With HSE06@PBE, we obtain for BAl2As3 (Imm2) a calculated smallest direct gap of 1.738 eV.
With r2SCAN meta-GGA, we obtain for Ir7Gd3B2 (R-3m, rhombohedral) a net magnetic moment of 1.79 μB/atom.